Calculated properties

BaMgTe2 (space group Pnma), Al on Mg's site, in the growth that favours it most / r2SCAN+rVV10 with HSE06 band edges / formation energy at the VBM for charge state +1: -0.62 eV / formation energy at the VBM for charge state -1: 2.95 eV
HfZrO4 (space group Cmmm), Zr vacancy, in the growth that favours it most / r2SCAN with HSE06 band edges / formation energy at the VBM for charge state +1: 6.90 eV / formation energy at the VBM for charge state 0: 7.78 eV / formation energy at the VBM for charge state -1: 9.00 eV / formation energy at the VBM for charge state -4: 13.07 eV
Sr5Ge2N6 (space group C2/c), nitrogen-site vacancy (V_N), 8f (0.22, 0.07, 0.44), at equilibrium with the competing phases the host would decompose into / r2SCAN with HSE06 band edges / formation energy at the VBM for charge state +3: -2.22 eV / formation energy at the VBM for charge state +2: -1.69 eV / formation energy at the VBM for charge state +1: -0.92 eV / formation energy at the VBM for charge state 0: 1.06 eV / formation energy at the VBM for charge state -1: 4.05 eV
Ca3AsCl3 (space group Pm-3m), native arsenic interstitial (As_i), in the growth limit that most favours this defect / r2SCAN+rVV10 with HSE06 band edges / formation energy at the VBM for charge state +1: 2.56 eV / formation energy at the VBM for charge state 0: 3.08 eV / formation energy at the VBM for charge state -1: 3.57 eV / formation energy at the VBM for charge state -2: 5.45 eV / formation energy at the VBM for charge state -3: 7.60 eV
indium tin oxide In4Sn3O12 (space group P1), native oxygen interstitial (O_i), in the growth limit that most favours this defect / r2SCAN with HSE06 band edges / formation energy at the VBM for charge state +2: 1.23 eV / formation energy at the VBM for charge state +1: 1.90 eV / formation energy at the VBM for charge state 0: 2.96 eV / formation energy at the VBM for charge state -1: 5.56 eV / formation energy at the VBM for charge state -2: 7.29 eV
delta-SrSiO3, chlorine dopant on an oxygen site (Cl_O), Wyckoff 2i, x = 0.13, y = 0.6, z = 0.06, growth conditions giving the defect its lowest formation energy / r2SCAN with HSE06 band edges / formation energy at the VBM for charge state +1: -1.88 eV / formation energy at the VBM for charge state 0: 3.49 eV / formation energy at the VBM for charge state -1: 7.95 eV
magnesium zinc telluride MgZn2Te3 (space group Cc), nitrogen dopant on a tellurium site (N_Te), Wyckoff 4a (0.37, 0.41, 0.11), at the chemical potential limit that most favors the defect / r2SCAN+rVV10 with HSE06 band edges / formation energy at the VBM for charge state 0: 2.46 eV / formation energy at the VBM for charge state -1: 2.54 eV
InAlO3 (space group P63/mmc), In vacancy, in the growth that favours it most / r2SCAN with HSE06 band edges / formation energy at the VBM for charge state +1: 5.50 eV / formation energy at the VBM for charge state -2: 9.11 eV / formation energy at the VBM for charge state -3: 11.42 eV
Hf3SiO8 (space group I-42m), interstitial O, in the growth that favours it most / r2SCAN with HSE06 band edges / formation energy at the VBM for charge state +3: 2.38 eV / formation energy at the VBM for charge state +2: 2.05 eV / formation energy at the VBM for charge state +1: 2.26 eV / formation energy at the VBM for charge state 0: 3.36 eV / formation energy at the VBM for charge state -1: 6.65 eV / formation energy at the VBM for charge state -2: 8.31 eV
CdAg2GeTe2Se2 (space group C2), selenium-site vacancy (V_Se), in the growth limit that most favours this defect / r2SCAN+rVV10 with HSE06 band edges / formation energy at the VBM for charge state 0: 1.49 eV
MgZn3Se4 (space group I-42m), Se vacancy, in the growth that favours it most / r2SCAN with HSE06 band edges / formation energy at the VBM for charge state +2: -0.77 eV / formation energy at the VBM for charge state +1: 1.04 eV / formation energy at the VBM for charge state 0: 2.38 eV / formation energy at the VBM for charge state -1: 4.94 eV / formation energy at the VBM for charge state -2: 7.63 eV
β-VAgO3 (space group Cm), titanium dopant on a vanadium site (Ti_V), lattice site 2a (0.42 0 0.64), host decomposition products as atomic reservoirs / r2SCAN with HSE06 band edges / formation energy at the VBM for charge state +1: 1.52 eV / formation energy at the VBM for charge state -1: 2.23 eV